According to r2SCAN, orthorhombic ScHfGaGe₃ (Amm2, no. 38) has a permittivity at 633 nm (ε1) of 2.8 and a permittivity at 633 nm (ε2) of 24.